Calculated properties

With r2SCAN, we obtain for In2TaTi3 in P4/mmm, No. 123 a unit-cell volume of 111.1 Å³ and a number of formula units Z of 1.
With HSE06, we obtain for B2O3 (boron oxide) in Cc, No. 9 a volume of the conventional unit cell of 143.0 Å³ and a number of atoms in the cell of 20.
Calculations on Nb2WMoS8 in P-6m2 with GFN1-xTB (tight binding) (remark: doubtful: it relaxed to a cell whose proportions differ from the given one's by over 8%) yield a unit cell volume of 202.4 Å³, a number of atoms in the cell of 12 and a volume per atom of 16.87 Å³.
With PBE, we obtain for NiCuAl2 in P4/mmm a unit-cell volume of 50.63 Å³ and a number of atoms in the cell of 4.
With SCAN+rVV10, we obtain for ordered MgW0.5Mo0.5N2 in P-6m2, No. 187 a cell volume (8 atoms) of 76.55 Å³.
With r2SCAN, we obtain for Nb2Fe3Co in P63/mmc a conventional cell volume of 163.1 Å³ and a number of formula units Z of 2.
With PBEsol, we obtain for Lu2Cu2S5 in P42/m a conventional cell volume (Z = 2) of 338.3 Å³.
With r2SCAN, we obtain for Sn3La6N2 in I4/mmm, No. 139 a volume of the conventional unit cell (Z = 2) of 659.8 Å³ and a volume per atom of 29.99 Å³.